Calculated properties

crystal; space group; method; result
tetragonal NdIrInGa₄; P4/mmm, tetragonal; DFT (PBEsol); "unit cell volume 133.2 Å³; number of atoms in the cell 7"
orthorhombic PbGe₃O₈; Cmmm, orthorhombic; MACE-MPA-0 (machine-learned potential); unit cell volume (24 atoms) 261.6 Å³